First-principles data

tetragonal Li3 Na1 O4 Si1 in I41/a / r²SCAN / unit cell volume (144 atoms) 1447 Å³ / volume per atom 10.05 Å³
monoclinic Cu2 Ir3 Rh1 Sc6 in Cm / GGA-PBEsol / unit cell volume 391.2 Å³ / number of atoms in the cell 24
monoclinic Fe5 Pd2 Pt5 in C2/m / SevenNet-0 (machine-learned potential) / unit cell volume 332.9 Å³ / number of formula units Z 2
tetragonal Ag2 Co3 in I4/mmm / PET-OMat-S (machine-learned potential) / unit cell volume 137.4 Å³ / number of formula units Z 2
hexagonal C1 In1 Ti1 V1 in P63mc / GGA-PBEsol / unit cell volume (Z = 2) 110.3 Å³ / volume per atom 13.79 Å³
CaTeS2Br in P21/m / r2SCAN+rVV10 / unit cell volume 346.9 Å³ / number of atoms in the cell 10
Ba4Ge2O in P21/m / r2SCAN+rVV10 / unit cell volume (14 atoms) 473.5 Å³
monoclinic Co3 Ir3 Ni2 in C2/m / r²SCAN / unit cell volume 196.8 Å³ / number of formula units Z 2
orthorhombic gallium oxychloride (GaOCl) in Pca21 / optB86b-vdW / unit cell volume 240.1 Å³ / number of formula units Z 4
InGa2P2Sb in Imm2 / r²SCAN / unit cell volume 296.3 Å³ / number of atoms in the cell 12
BaTbAgTe3 in Cmcm / r2SCANh / unit cell volume 787.2 Å³ / number of atoms in the cell 24 / volume per atom 32.80 Å³
MgZn3Se4 in R3m / LDA / unit cell volume (hexagonal axes, 24 atoms) 546.3 Å³
triclinic Hg6 S2 Se1 Te3 in P1 / r²SCAN / unit cell volume (12 atoms) 373.0 Å³
β-titanium / spline MEAM (force field) / unit cell volume (2 atoms) 35.02 Å³
hexagonal perovskite Ba5Nb4O15 / r²SCAN / unit cell volume 345.6 Å³ / number of atoms in the cell 24 / volume per atom 14.40 Å³
NaAg3HfS4 in P-43m / AM05 / unit cell volume 221.1 Å³ / number of atoms in the cell 9